Simulation summary

formula; symmetry; case; functional; surface formation energy [J/m2]
CaPd2In; Fm-3m; (110) face; PBE; 0.67
LiCN; Pnma; (011) face; r2SCAN+rVV10; 0.23
CSi3; R3m; (11-20) face, 6.8 Å thick; PBEsol; 1.13
AcRu4B4; P42/n; (110) face, terminated at a different atomic plane; r²SCAN; 2.11